{"formula": "hexagonal BaAlBO3F2", "sg": "P6_3/m", "case": "at p = 4 GPa", "xc": "DFT-HSE06", "me* [m₀]": 0.45}
{"formula": "monoclinic RbSrVSe4", "sg": "P2_1/m", "xc": "r2SCAN+rVV10", "me* [m₀]": 1.80}
{"formula": "monoclinic Ac2PaPuN6", "sg": "P2_1/c", "xc": "DFT-r2SCAN", "me* [m₀]": 4.20}
{"formula": "orthorhombic RbBa2TaO5", "sg": "Immm", "xc": "DFT (LDA)", "me* [m₀]": 1.36}
{"formula": "monoclinic C6H4Cl2N2NiO", "sg": "P2/c", "xc": "r2SCAN+rVV10", "me* [m₀]": 3.10}
{"formula": "chalcopyrite BeGeAs2", "xc": "HSE06 with spin-orbit coupling where it matters, over all directions", "me* [m₀]": 0.37}
{"formula": "orthorhombic GeH3Cl", "sg": "Cmc2_1", "case": "at p = 3 GPa", "xc": "rev-vdW-DF2", "me* [m₀]": 0.46}
{"formula": "trigonal W2MoS5Te", "sg": "P3m1", "xc": "vdW-DF2", "me* [m₀]": 0.45}
{"formula": "monoclinic ScAsO4", "sg": "P2/c", "xc": "DFT-r2SCAN", "me* [m₀]": 0.85}
{"formula": "monoclinic LiAg2PuO4", "sg": "P2/m", "xc": "DFT-r2SCAN", "me* [m₀]": 8.00}
{"formula": "Pb2YSbO6", "sg": "C2/c", "xc": "DFT-r2SCAN", "me* [m₀]": 0.45}
{"formula": "CH3F2NOS", "sg": "P-1", "case": "at 0.5 GPa", "xc": "HSE06+D3(BJ)", "me* [m₀]": 1.02}